Computed values

- SrLaRu$_2$Si$_2$ (No. 99): r2SCAN+SOC cell volume (Z = 1) 134.9 Å³, volume per atom 22.48 Å³
- Nb$_2$V$_2$GeSi (No. 99): DFT-r2SCAN cell volume 89.94 Å³, number of atoms in the cell 6
- GaCu (No. 156): MACE-MPA-0 (machine-learned potential) cell volume (Z = 3) 87.06 Å³
- alpha-titanium: MEAM (force field) cell volume (2 atoms) 35.22 Å³
- MgFePt$_2$ (No. 123): DFT-PBEsol (remark: doubtful: it relaxed to a cell whose proportions differ from the given one's by over 8%) cell volume 57.60 Å³, number of formula units Z 1
- SrYO$_2$I (No. 107): DFT-r2SCAN cell volume (10 atoms) 227.4 Å³
- Cd$_6$STe$_5$ (No. 115): DFT-PBEsol cell volume (Z = 1) 391.1 Å³, volume per atom 32.59 Å³
- Ba$_4$Sn$_2$Bi$_5$ (No. 139): r2SCAN+rVV10 cell volume (22 atoms) 901.3 Å³, volume per atom 40.97 Å³
- hydrophilite (calcium chloride): DFT-PBEsol (remark: doubtful: the cell may not be fully relaxed) cell volume 165.8 Å³, number of formula units Z 2, volume per atom 27.63 Å³
- marcasite-type ruthenium diarsenide: DFT-PBE cell volume (Z = 2) 103.1 Å³
- InAlO$_3$ (No. 14): r2SCAN+rVV10 cell volume (20 atoms) 209.6 Å³
- Zr$_6$RuZn$_2$ (No. 189): DFT-r2SCAN cell volume (9 atoms) 181.9 Å³, volume per atom 20.21 Å³
- Sc$_2$GeSb$_2$Te$_7$ (No. 164): vdW-DF-C09 cell volume 364.8 Å³, number of atoms in the cell 12
- Pb4SeS3 (R-3m): r2SCAN+rVV10 cell volume (hexagonal axes) 647.0 Å³, number of formula units Z 3, volume per atom 26.96 Å³
- Ag$_{12}$In$_2$GaSn (No. 139): MACE-MPA-0 (machine-learned potential) cell volume (32 atoms) 601.5 Å³, volume per atom 18.80 Å³
- Zn$_5$STe$_4$ (No. 44): DFT-r2SCAN cell volume 531.2 Å³, number of formula units Z 2
- CsRb$_2$TaO$_8$ (No. 121): MACE-MPA-0 (machine-learned potential) cell volume (24 atoms) 442.8 Å³, volume per atom 18.45 Å³
- KMnPdF$_5$ (No. 74): PBE+U cell volume (32 atoms) 526.4 Å³
- HfRhGe (P-62m): DFT-PBE cell volume (9 atoms) 149.3 Å³, volume per atom 16.59 Å³
- Lu5Ge3 (P63/mcm): optB86b-vdW cell volume 360.3 Å³, number of formula units Z 2
- Sr$_2$PtAs (No. 225): DFT-r2SCAN cell volume 414.9 Å³, number of atoms in the cell 16
- SrCaZnF$_6$ (No. 63): DFT-r2SCAN cell volume (Z = 4) 483.5 Å³
- Ba$_3$HfZr$_2$O$_9$ (No. 123): DFT-PBEsol cell volume 217.6 Å³, number of formula units Z 1
- ZrPdAuTl (No. 216): PET-OMat-S (machine-learned potential) cell volume (16 atoms) 311.5 Å³, volume per atom 19.47 Å³